{"compound": "CdSe", "space_group": "Fm3̄m, no. 225", "system": "+2% biaxial strain in (001), no Poisson relaxation", "method": "r²SCAN", "average nearest-neighbor distance [Å]": 2.843, "smallest first-neighbour distance of selenium [Å]": 2.843, "maximum first-shell Se–neighbour separation r_max [Å]": 2.900}
{"compound": "LaAgInGa2", "space_group": "Imm2", "method": "r²SCAN", "remark": "doubtful: two programs disagree under PBEsol", "average nearest-neighbor distance [Å]": 2.741, "unit-cell edge length c [Å]": 11.50}
{"compound": "P₂SSe₂", "space_group": "C2/m, no. 12", "system": "in the As₂SSe₂ lattice", "method": "r2SCAN+D3(BJ)", "average nearest-neighbor distance [Å]": 2.249, "average first-shell bond length around the P site [Å]": 2.505}
{"compound": "Ba₄SbTe₂Cl", "space_group": "I4/mmm, no. 139", "system": "in the Sr₄SbTe₂Cl lattice", "method": "HSE", "average nearest-neighbor distance [Å]": 3.298, "avg. NN distance at the Ba site (6 neighbors) [Å]": 3.314}